Simulation summary

At the PBE level, willemite-type zinc germanate shows a volume of the conventional unit cell (hexagonal axes, Z = 18) of 1746 Å³.